Y3Sb5O12 (I-43m) | r2SCAN meta-GGA | volume of the unit cell (80 atoms): 1255 Å³ | volume per atom: 15.69 Å³
BeSiN2 (P3m1) | r2SCAN meta-GGA | volume of the unit cell: 33.69 Å³ | number of formula units Z: 1 | volume per atom: 8.422 Å³
GaAlAg4 (Pmc21) | r2SCAN meta-GGA | volume of the unit cell: 200.2 Å³ | number of formula units Z: 2
Be2CaAsP (C2/m) | DFT (PBE) | volume of the unit cell: 337.5 Å³ | number of atoms in the cell: 20
Zn6AuPd (P4/mmm) | r2SCAN meta-GGA | volume of the unit cell (Z = 1): 114.6 Å³
InAu4Cu4 (Cm) | DFT (PBEsol) | volume of the unit cell (Z = 2): 270.3 Å³ | volume per atom: 15.02 Å³
ScCrVO7 (P1) | r2SCAN+U | volume of the unit cell (Z = 1): 146.1 Å³
PbInTa2Hf4B8 (P3m1) | r2SCAN meta-GGA | volume of the unit cell: 209.4 Å³ | number of formula units Z: 1
CoMnPI (P3m1) | PET-OMat-S (machine-learned potential) | volume of the unit cell (Z = 1): 71.98 Å³
CuCsCl3 (Pbcn) | r2SCAN meta-GGA | volume of the unit cell (Z = 4): 559.8 Å³
Zn2Mg2S2SeTe (P1) | PET-OMat-S (machine-learned potential) | volume of the unit cell: 397.6 Å³ | number of formula units Z: 2 | volume per atom: 24.85 Å³
Hg3B2O6 (R-3c) | r2SCAN meta-GGA | volume of the unit cell (hexagonal axes): 922.0 Å³ | number of formula units Z: 6
SnAl2PbO6 (I-42m) | MACE-MPA-0 (machine-learned potential) | volume of the unit cell: 218.7 Å³ | number of formula units Z: 2 | volume per atom: 10.93 Å³
AlKS2 (I-42d) | HSEsol | volume of the unit cell: 392.3 Å³ | number of atoms in the cell: 16 | volume per atom: 24.52 Å³
BaSc2ZrSe6 (P312) | r2SCAN+rVV10 | volume of the unit cell (10 atoms): 300.4 Å³
periclase (MgO) | LAK | volume of the unit cell (Z = 4): 74.16 Å³